First-principles data

Within r²SCAN, 6H-SiC(000-1) with a NbS overlayer is found to have an interface energy of 1.53 J/m². Within r²SCAN, YZn on β-Ga2O3(100) is found to have an interface energy of -5.11 J/m². Within r²SCAN, ZnTe(001) with a ScB12 overlayer is found to have an interface energy of 1.59 J/m². AlN(0001) with an YSn3 overlayer was studied in r²SCAN, where its interface energy equals 0.58 J/m². ZrW2 on 6H-SiC(000-1) was studied in r²SCAN, where its interface energy equals 0.95 J/m². BeTe(001) with a Pd2Ga overlayer was studied in r²SCAN, where its interface energy equals 0.76 J/m². Within r²SCAN, CdTe(001) with a TaRu overlayer is found to have an interface energy of 0.65 J/m². c-BN(110) with a WB overlayer was studied in r²SCAN, where its interface energy equals 4.20 J/m². BAs(001) with a ZrGe overlayer was studied in r²SCAN, where its interface energy equals 0.66 J/m². Si(001) with a PdSn overlayer was studied in r²SCAN, where its interface energy equals 0.72 J/m². Within r²SCAN, diamond(111) with an IrSn overlayer is found to have an interface energy of 3.38 J/m². Within r²SCAN, α-Ga2O3(0001) with a BaSi overlayer is found to have an interface energy of -4.76 J/m². ZnO(000-1) with a Ni2Ga3 overlayer was studied in r²SCAN, where its interface energy equals 1.38 J/m². Within r²SCAN, InGaP2(001) with a V3Rh overlayer is found to have an interface energy of 0.19 J/m². Within r²SCAN, c-BN(110) with a Ni3Sb overlayer is found to have an interface energy of 3.37 J/m². AlGaAs2(001) with an Os overlayer was studied in r²SCAN, where its interface energy equals 1.95 J/m². 4H-SiC(0001) with a VSn2 overlayer was studied in r²SCAN, where its interface energy equals 1.43 J/m². 4H-SiC(000-1) with a HfGa3 overlayer was studied in r²SCAN, where its interface energy equals 1.70 J/m². Within r²SCAN, CdS(0001) with a Sn overlayer is found to have an interface energy of 0.37 J/m². Hf on CdS(10-10) was studied in r²SCAN, where its interface energy equals -1.05 J/m². In2AsP(110) with a TaB2 overlayer was studied in r²SCAN, where its interface energy equals 1.11 J/m². Within r²SCAN, AlGaSb2(110) with a Ru overlayer is found to have an interface energy of 0.95 J/m². InGaAs2(110) with a TiGe2 overlayer was studied in r²SCAN, where its interface energy equals 0.84 J/m². CdZnTe2(110) with a Zr2Si overlayer was studied in r²SCAN, where its interface energy equals 0.45 J/m². Within r²SCAN, Cd2SeTe(001) with a Ni overlayer is found to have an interface energy of 1.18 J/m². SiGe(110) with a TiGa3 overlayer was studied in r²SCAN, where its interface energy equals 1.05 J/m². Within r²SCAN, NiSi on Si(110), with segregated O is found to have an interface energy of 0.18 J/m². Within r²SCAN, diamond(001) with a Pt3Ga overlayer is found to have an interface energy of 3.98 J/m². Ge(111) with a Pt2Si overlayer was studied in r²SCAN, where its interface energy equals -0.11 J/m². Within r²SCAN, ZnO(0001) with an Ag3Sn overlayer is found to have an interface energy of 0.93 J/m². Within r²SCAN, InGaP2(110) with a TiSi overlayer is found to have an interface energy of 0.69 J/m². Within r²SCAN, GaAs(001) with a TaPd2 overlayer is found to have an interface energy of 0.81 J/m².